Calculated properties

1. CdGa2Ge2Te2Br2 (space group R-3m, No. 166): r²SCAN+D4 computed Kane energy parameter of the lowest vertical band-to-band transition 1.46 eV, computed absorption onset relative to the band gap 0.23 eV